formula; space group; system; method; remark; result
Cl5 Cs1 Cu1 Rb2; Ibam; -; r2SCAN+rVV10 shifted to the HSE06 gap; -; "calculated excess of the optical onset over the energy gap 0.06 eV; threshold energy for direct absorption of 10 per micrometer 3.68 eV; direct absorption coefficient at 589 nm 0.00 per μm; η_max of an ideal 0.5 μm thick solar cell (direct transitions only) 13.0 %"
B2 Mg1 O6 Sr2; C2/m; -; r²SCAN; -; bulk modulus of elasticity 102 GPa
As3 Co4 Ge1; Pm; -; r²SCAN; -; bulk modulus B 171 GPa
C2 Co2 Lu1 Y1; Fmmm; -; r²SCAN; -; mean interatomic distance between lutetium and its 4 nearest neighbouring atoms 2.455 Å
Ge1 K2 O3; Cmc2_1; -; r²SCAN; -; electron effective mass m* 0.48 mₑ
B1 F4 Ga1; I-42m; -; HSE06; -; calculated VBM–CBM gap 6.05 eV
MgHgCd2S4; I-42m; Hg vacancy; r2SCAN+rVV10 with HSE06 band edges; further charges may be stable; "zero-phonon line for electron capture in charge state -1 0.98 eV; reorganisation energy λ for electron capture by a centre of charge -1 0.56 eV; mean phonon energy of the q → q − 1 electron-capture transition with q = -1 23 meV; S (Huang–Rhys, lower bound) for e⁻ capture at q = -1 24.9; classical nonradiative multiphonon (NMP) barrier for electron capture in charge state -1 0.08 eV; emission peak energy for radiative electron capture in charge state -1 0.42 eV"
Bi1 Te2 Tl1; R-3m; Pb dopant on a Tl site, under the most favorable growth conditions for the defect; r2SCAN+rVV10 with HSE06 band edges; further charges may be stable; "E_form at the VBM (q = +1) -0.20 eV; E_form at the VBM (q = 0) 0.46 eV"
CdZn3Se4; P-4m2; (100) surface, ending in Zn2Se2 over CdZnSe2, from the bulk band edges; HSE06; -; surface IP 6.28 eV
F6 K1 Na1 Rh1; P312; -; r²SCAN; -; mean Rh spin moment together with the spin it induces in its surroundings 1 μB
DyCu4Al8; I4/mmm; (101) surface; r²SCAN; -; surface energy σ 1.25 J/m²
Chevrel-phase Mo3Te4; -; -; r²SCAN; -; "density ρ 7.17 g/cm3; ΔE vs. competing phases -42 meV per atom; cohesive energy Ec 4.01 eV/atom; total DOS at the Fermi energy 0.31 per eV per atom"